DFT results

Task: estimate the HSE06 hybrid DFT result for C on O's site in Ba3SiO5 in I4/mcm (site 16l at 0.13 0.63 0.34).
Answer: (3+/2+) thermodynamic transition level above the valence band edge 0.84 eV, (3+/2+) thermodynamic transition level below the conduction band edge 4.17 eV, (2+/1+) thermodynamic transition level above the valence band edge 1.00 eV, (2+/1+) thermodynamic transition level below the conduction band edge 4.01 eV, (1+/0) thermodynamic transition level above the valence band edge 1.52 eV and (1+/0) thermodynamic transition level below the conduction band edge 3.50 eV

Task: estimate the r2SCAN with spin–orbit coupling result for holes in CaAg2O4 in I41/a (remark: The undoped crystal's own electrons and holes change the coefficient by 10 μV/K or more up to 10¹⁸ per cm³ at 900 K, and the second set's often at heavier doping and lower temperature too. Those values hang on the gap, and on giving electrons and holes the same relaxation time. r2SCAN usually makes a gap too narrow. HSE06 gives these bands a gap of 2.48 eV).
Answer: Seebeck coefficient S at T = 900 K and doping concentration 1e+18 cm⁻³ 440 μV/K, Seebeck coefficient S at T = 900 K and doping concentration 1e+19 cm⁻³ 672 μV/K, Seebeck coefficient S at T = 900 K and doping concentration 1e+20 cm⁻³ 481 μV/K and Seebeck coefficient S at T = 900 K and doping concentration 1e+21 cm⁻³ 283 μV/K